Calculated properties

crystal & symmetry & system & functional & calculated band gap [eV] \\
\hline
C19H15NO2S & P-1 & - & HSE06 & 2.93 \\
MgAl2O4 spinel & Fd-3m & - & GW (G₀W₀@r²SCAN) & 8.33 \\
V2MoO6 & P42/mnm & - & r²SCAN & 0.00 \\
MgCu5S5Se & P3m1 & +1.5% biaxial strain in the (0001) plane & r²SCAN & 0.00 \\